Calculated properties

compound	symmetry	functional	splitting between the top two valence bands at the VBM [eV]
GaAlI4	Pnna	a calculation of effective masses (r2SCAN on HSE06's structure, without spin-orbit coupling)	0.11